First-principles data

Q: What does r2SCAN+rVV10 give for Al$_{0.56}$Si$_{0.44}$O$_{1.067}$N$_{0.436}$ glass (remark: a learned potential made the glass)?
A: The specific heat capacity in the harmonic approximation at 100 K is 0.215 kJ/(kg K), the specific heat capacity in the harmonic approximation at 150 K is 0.379 kJ/(kg K), the specific heat capacity in the harmonic approximation at 200 K is 0.525 kJ/(kg K), the specific heat capacity in the harmonic approximation at 250 K is 0.648 kJ/(kg K), the specific heat capacity in the harmonic approximation at room temperature is 0.749 kJ/(kg K) and the specific heat capacity in the harmonic approximation at 400 K is 0.896 kJ/(kg K).

Task: estimate the r2SCAN+rVV10 result for Si$_{0.89}$Zr$_{0.11}$O$_{1.455}$N$_{0.364}$ glass (remark: a learned potential made the glass).
Answer: specific heat capacity in the harmonic approximation at 100 K 0.224 kJ/(kg K), specific heat capacity in the harmonic approximation at 150 K 0.362 kJ/(kg K), specific heat capacity in the harmonic approximation at 200 K 0.480 kJ/(kg K), specific heat capacity in the harmonic approximation at 250 K 0.580 kJ/(kg K), specific heat capacity in the harmonic approximation at room temperature 0.664 kJ/(kg K) and specific heat capacity in the harmonic approximation at 400 K 0.791 kJ/(kg K)

Q: What does r2SCAN+rVV10 give for 19B$_2$O$_3$–27.4GeO$_2$–27.4ZrO$_2$–26.2SiO$_2$ glass (mol%) (remark: a learned potential made the glass)?
A: The specific heat capacity in the harmonic approximation at 500 K is 0.742 kJ/(kg K) and the specific heat capacity in the harmonic approximation at 600 K is 0.785 kJ/(kg K).

Q: What does r2SCAN+rVV10 give for 39.9In$_2$O$_3$–35HfO$_2$–25.2ZnO glass (mol%) (remark: a learned potential made the glass)?
A: The specific heat capacity in the harmonic approximation at 500 K is 0.393 kJ/(kg K) and the specific heat capacity in the harmonic approximation at 600 K is 0.404 kJ/(kg K).

Q: What does r2SCAN+rVV10 give for Si$_{83}$N$_{10}$H$_7$ glass (2.191 g/cc) (remark: a learned potential made the glass)?
A: The specific heat capacity in the harmonic approximation at 500 K is 0.886 kJ/(kg K) and the specific heat capacity in the harmonic approximation at 600 K is 0.915 kJ/(kg K).

Q: What does r2SCAN+rVV10 give for amorphous Si72B28 oxide (remark: a learned potential made the glass; the cells have voids)?
A: The specific heat capacity in the harmonic approximation at 100 K is 0.277 kJ/(kg K), the specific heat capacity in the harmonic approximation at 150 K is 0.426 kJ/(kg K), the specific heat capacity in the harmonic approximation at 200 K is 0.556 kJ/(kg K), the specific heat capacity in the harmonic approximation at 250 K is 0.667 kJ/(kg K), the specific heat capacity in the harmonic approximation at room temperature is 0.763 kJ/(kg K) and the specific heat capacity in the harmonic approximation at 400 K is 0.913 kJ/(kg K).

Q: What does r2SCAN+rVV10 give for Y$_{0.39}$Hf$_{0.38}$La$_{0.23}$O$_{0.759}$N$_{0.621}$ glass (remark: a learned potential made the glass)?
A: The specific heat capacity in the harmonic approximation at 500 K is 0.350 kJ/(kg K) and the specific heat capacity in the harmonic approximation at 600 K is 0.359 kJ/(kg K).

Task: estimate the r2SCAN+rVV10 result for 71HfO$_2$–29TiO$_2$ glass (mol%) (remark: a learned potential made the glass).
Answer: specific heat capacity in the harmonic approximation at 500 K 0.385 kJ/(kg K) and specific heat capacity in the harmonic approximation at 600 K 0.398 kJ/(kg K)

Task: estimate the r2SCAN+rVV10 result for amorphous Si30.4Sr8.1La4.3O21.2N36.1 (remark: a learned potential made the glass).
Answer: specific heat capacity in the harmonic approximation at 100 K 0.194 kJ/(kg K), specific heat capacity in the harmonic approximation at 150 K 0.299 kJ/(kg K), specific heat capacity in the harmonic approximation at 200 K 0.388 kJ/(kg K), specific heat capacity in the harmonic approximation at 250 K 0.464 kJ/(kg K), specific heat capacity in the harmonic approximation at room temperature 0.526 kJ/(kg K) and specific heat capacity in the harmonic approximation at 400 K 0.617 kJ/(kg K)

Q: What does r2SCAN meta-GGA give for non-crystalline W$_{76}$B$_{24}$ (remark: a learned potential made the glass)?
A: The specific heat capacity in the harmonic approximation at 100 K is 0.0975 kJ/(kg K), the specific heat capacity in the harmonic approximation at 150 K is 0.121 kJ/(kg K), the specific heat capacity in the harmonic approximation at 200 K is 0.136 kJ/(kg K), the specific heat capacity in the harmonic approximation at 250 K is 0.145 kJ/(kg K), the specific heat capacity in the harmonic approximation at room temperature is 0.152 kJ/(kg K) and the specific heat capacity in the harmonic approximation at 400 K is 0.161 kJ/(kg K).

Q: What does r2SCAN+rVV10 give for 43.9SiO$_2$–40.5BaO–15.6B$_2$O$_3$ glass (mol%) (remark: a learned potential made the glass)?
A: The specific heat capacity in the harmonic approximation at 100 K is 0.225 kJ/(kg K), the specific heat capacity in the harmonic approximation at 150 K is 0.307 kJ/(kg K), the specific heat capacity in the harmonic approximation at 200 K is 0.373 kJ/(kg K), the specific heat capacity in the harmonic approximation at 250 K is 0.428 kJ/(kg K), the specific heat capacity in the harmonic approximation at room temperature is 0.474 kJ/(kg K) and the specific heat capacity in the harmonic approximation at 400 K is 0.543 kJ/(kg K).

Q: What does r2SCAN+rVV10 give for Si$_{85}$O$_9$H$_6$ glass (2.171 g/cc) (remark: a learned potential made the glass)?
A: The specific heat capacity in the harmonic approximation at 500 K is 0.873 kJ/(kg K) and the specific heat capacity in the harmonic approximation at 600 K is 0.900 kJ/(kg K).

Task: estimate the r2SCAN+rVV10 result for amorphous Sn80Zn20 oxide (remark: a learned potential made the glass).
Answer: specific heat capacity in the harmonic approximation at 100 K 0.164 kJ/(kg K), specific heat capacity in the harmonic approximation at 150 K 0.244 kJ/(kg K), specific heat capacity in the harmonic approximation at 200 K 0.307 kJ/(kg K), specific heat capacity in the harmonic approximation at 250 K 0.353 kJ/(kg K), specific heat capacity in the harmonic approximation at room temperature 0.388 kJ/(kg K) and specific heat capacity in the harmonic approximation at 400 K 0.432 kJ/(kg K)

Q: What does r2SCAN+rVV10 give for 40.8Al$_2$O$_3$–49.3SiO$_2$–9.9BaO glass (mol%) (remark: a learned potential made the glass)?
A: The specific heat capacity in the harmonic approximation at 500 K is 0.876 kJ/(kg K) and the specific heat capacity in the harmonic approximation at 600 K is 0.926 kJ/(kg K).

Task: estimate the r2SCAN+rVV10 result for 48.4ZrO$_2$–18.5La$_2$O$_3$–24.2HfO$_2$–8.9Nb$_2$O$_5$ glass (mol%) (remark: a learned potential made the glass).
Answer: specific heat capacity in the harmonic approximation at 500 K 0.432 kJ/(kg K) and specific heat capacity in the harmonic approximation at 600 K 0.445 kJ/(kg K)

Q: What does r2SCAN meta-GGA give for non-crystalline Co$_{55}$Fe$_{24}$B$_{21}$ (remark: a learned potential made the glass)?
A: The specific heat capacity in the harmonic approximation at 100 K is 0.225 kJ/(kg K), the specific heat capacity in the harmonic approximation at 150 K is 0.322 kJ/(kg K), the specific heat capacity in the harmonic approximation at 200 K is 0.381 kJ/(kg K), the specific heat capacity in the harmonic approximation at 250 K is 0.419 kJ/(kg K), the specific heat capacity in the harmonic approximation at room temperature is 0.443 kJ/(kg K) and the specific heat capacity in the harmonic approximation at 400 K is 0.472 kJ/(kg K).

Q: What does r2SCAN+rVV10 give for amorphous Hf64Lu36 oxynitride with 50% N (remark: a learned potential made the glass)?
A: The specific heat capacity in the harmonic approximation at 500 K is 0.278 kJ/(kg K) and the specific heat capacity in the harmonic approximation at 600 K is 0.286 kJ/(kg K).

Task: estimate the r2SCAN meta-GGA result for non-crystalline Fe$_{78}$B$_{12}$Zr$_{10}$ (remark: a learned potential made the glass).
Answer: specific heat capacity in the harmonic approximation at 500 K 0.442 kJ/(kg K) and specific heat capacity in the harmonic approximation at 600 K 0.448 kJ/(kg K)

Q: What does r2SCAN+rVV10 give for 82.2TiO$_2$–11.1Nb$_2$O$_5$–6.7SiO$_2$ glass (mol%) (remark: a learned potential made the glass)?
A: The specific heat capacity in the harmonic approximation at 500 K is 0.755 kJ/(kg K) and the specific heat capacity in the harmonic approximation at 600 K is 0.785 kJ/(kg K).

Task: estimate the r2SCAN meta-GGA result for non-crystalline Mo$_{64}$Nb$_{36}$ (remark: a learned potential made the glass).
Answer: specific heat capacity in the harmonic approximation at 500 K 0.258 kJ/(kg K) and specific heat capacity in the harmonic approximation at 600 K 0.259 kJ/(kg K)

Task: estimate the r2SCAN+rVV10 result for Si$_{17}$Te$_{83}$ glass (remark: a learned potential made the glass).
Answer: specific heat capacity in the harmonic approximation at 100 K 0.170 kJ/(kg K), specific heat capacity in the harmonic approximation at 150 K 0.192 kJ/(kg K), specific heat capacity in the harmonic approximation at 200 K 0.204 kJ/(kg K), specific heat capacity in the harmonic approximation at 250 K 0.210 kJ/(kg K), specific heat capacity in the harmonic approximation at room temperature 0.214 kJ/(kg K) and specific heat capacity in the harmonic approximation at 400 K 0.219 kJ/(kg K)

Q: What does r2SCAN+rVV10 give for 55.4SiO$_2$–44.6CaO glass (mol%) (remark: a learned potential made the glass)?
A: The specific heat capacity in the harmonic approximation at 100 K is 0.294 kJ/(kg K), the specific heat capacity in the harmonic approximation at 150 K is 0.447 kJ/(kg K), the specific heat capacity in the harmonic approximation at 200 K is 0.566 kJ/(kg K), the specific heat capacity in the harmonic approximation at 250 K is 0.659 kJ/(kg K), the specific heat capacity in the harmonic approximation at room temperature is 0.733 kJ/(kg K) and the specific heat capacity in the harmonic approximation at 400 K is 0.840 kJ/(kg K).

Q: What does r2SCAN+rVV10 give for B$_{59}$N$_{41}$ glass (3.486 g/cc) (remark: a learned potential made the glass; the glass is under strong stress)?
A: The specific heat capacity in the harmonic approximation at 100 K is 0.0623 kJ/(kg K), the specific heat capacity in the harmonic approximation at 150 K is 0.186 kJ/(kg K), the specific heat capacity in the harmonic approximation at 200 K is 0.353 kJ/(kg K), the specific heat capacity in the harmonic approximation at 250 K is 0.538 kJ/(kg K), the specific heat capacity in the harmonic approximation at room temperature is 0.721 kJ/(kg K) and the specific heat capacity in the harmonic approximation at 400 K is 1.04 kJ/(kg K).

Task: estimate the r2SCAN+rVV10 result for 61TiO$_2$–31HfO$_2$–8PbO glass (mol%) (remark: a learned potential made the glass).
Answer: specific heat capacity in the harmonic approximation at 100 K 0.161 kJ/(kg K), specific heat capacity in the harmonic approximation at 150 K 0.248 kJ/(kg K), specific heat capacity in the harmonic approximation at 200 K 0.319 kJ/(kg K), specific heat capacity in the harmonic approximation at 250 K 0.371 kJ/(kg K), specific heat capacity in the harmonic approximation at room temperature 0.410 kJ/(kg K) and specific heat capacity in the harmonic approximation at 400 K 0.460 kJ/(kg K)

Task: estimate the r2SCAN+rVV10 result for Si$_{64}$N$_{36}$ glass (2.281 g/cc) (remark: a learned potential made the glass).
Answer: specific heat capacity in the harmonic approximation at 500 K 0.912 kJ/(kg K) and specific heat capacity in the harmonic approximation at 600 K 0.957 kJ/(kg K)

Task: estimate the r2SCAN+rVV10 result for amorphous As43Ge27Te30 (remark: a learned potential made the glass).
Answer: specific heat capacity in the harmonic approximation at 100 K 0.198 kJ/(kg K), specific heat capacity in the harmonic approximation at 150 K 0.234 kJ/(kg K), specific heat capacity in the harmonic approximation at 200 K 0.251 kJ/(kg K), specific heat capacity in the harmonic approximation at 250 K 0.259 kJ/(kg K), specific heat capacity in the harmonic approximation at room temperature 0.264 kJ/(kg K) and specific heat capacity in the harmonic approximation at 400 K 0.270 kJ/(kg K)

Q: What does r2SCAN meta-GGA give for amorphous Fe52B32Co16 (remark: a learned potential made the glass)?
A: The specific heat capacity in the harmonic approximation at 500 K is 0.550 kJ/(kg K) and the specific heat capacity in the harmonic approximation at 600 K is 0.563 kJ/(kg K).

Q: What does r2SCAN+rVV10 give for 81TiO$_2$–19Nb$_2$O$_5$ glass (mol%) (remark: a learned potential made the glass)?
A: The specific heat capacity in the harmonic approximation at 500 K is 0.715 kJ/(kg K) and the specific heat capacity in the harmonic approximation at 600 K is 0.742 kJ/(kg K).

Q: What does r2SCAN+rVV10 give for 80.2ZnO–12In$_2$O$_3$–7.8Ga$_2$O$_3$ glass (mol%) (remark: a learned potential made the glass)?
A: The specific heat capacity in the harmonic approximation at 100 K is 0.216 kJ/(kg K), the specific heat capacity in the harmonic approximation at 150 K is 0.305 kJ/(kg K), the specific heat capacity in the harmonic approximation at 200 K is 0.373 kJ/(kg K), the specific heat capacity in the harmonic approximation at 250 K is 0.421 kJ/(kg K), the specific heat capacity in the harmonic approximation at room temperature is 0.456 kJ/(kg K) and the specific heat capacity in the harmonic approximation at 400 K is 0.498 kJ/(kg K).

Q: What does r2SCAN+rVV10 give for Ge$_{14}$Se$_{50}$Te$_{36}$ glass (remark: a learned potential made the glass)?
A: The specific heat capacity in the harmonic approximation at 100 K is 0.195 kJ/(kg K), the specific heat capacity in the harmonic approximation at 150 K is 0.225 kJ/(kg K), the specific heat capacity in the harmonic approximation at 200 K is 0.239 kJ/(kg K), the specific heat capacity in the harmonic approximation at 250 K is 0.246 kJ/(kg K), the specific heat capacity in the harmonic approximation at room temperature is 0.250 kJ/(kg K) and the specific heat capacity in the harmonic approximation at 400 K is 0.255 kJ/(kg K).

Q: What does r2SCAN+rVV10 give for Ge$_7$Se$_{93}$ glass (remark: a learned potential made the glass)?
A: The specific heat capacity in the harmonic approximation at 100 K is 0.227 kJ/(kg K), the specific heat capacity in the harmonic approximation at 150 K is 0.267 kJ/(kg K), the specific heat capacity in the harmonic approximation at 200 K is 0.286 kJ/(kg K), the specific heat capacity in the harmonic approximation at 250 K is 0.296 kJ/(kg K), the specific heat capacity in the harmonic approximation at room temperature is 0.302 kJ/(kg K) and the specific heat capacity in the harmonic approximation at 400 K is 0.309 kJ/(kg K).

Q: What does r2SCAN+rVV10 give for amorphous As38Te62 (remark: a learned potential made the glass)?
A: The specific heat capacity in the harmonic approximation at 100 K is 0.184 kJ/(kg K), the specific heat capacity in the harmonic approximation at 150 K is 0.207 kJ/(kg K), the specific heat capacity in the harmonic approximation at 200 K is 0.217 kJ/(kg K), the specific heat capacity in the harmonic approximation at 250 K is 0.222 kJ/(kg K), the specific heat capacity in the harmonic approximation at room temperature is 0.225 kJ/(kg K) and the specific heat capacity in the harmonic approximation at 400 K is 0.228 kJ/(kg K).